Simulation summary

r2SCAN gives Ni3S2 (nickel sulfide) (space group Im-3m, no. 229) (spin-restricted) a crystal density of 6.11 g/cm3, a cohesion energy of 4.11 eV per atom and a N(E_F) of 0.941 per eV per atom. Experiment gives Ni3S2 (R32) a cohesive energy of 4.3 eV per atom. Experiment gives Ni3S2 (heazlewoodite, R32) a density of 5.87 g/cm³ (calculated from X-ray cell).
r2SCAN gives KNi3HgS2 (potassium nickel mercury sulfide) (space group R-3m, no. 166) a crystal density of 5.46 g/cm3, a cohesion energy of 3.55 eV per atom and a N(E_F) of 0.425 per eV per atom.
PBE gives SiO2 (space group P-62c, no. 190) a crystal density of 1.67 g/cm3, an energy relative to competing phases of 25 meV per atom and a cohesion energy of 6.36 eV per atom. In the lab, SiO2 (hexagonal) shows a density of 2650 kg/m³ (298 K). In the lab, SiO2 (quartz, P3121) shows a cohesive energy of 434 kcal/mol.
r²SCAN+U predicts that Lu2CoGaO6 (lutetium cobalt gallium oxide) (space group P21/c, no. 14) has a crystal density of 9.27 g/cm3 and an energy relative to competing phases of 27 meV per atom.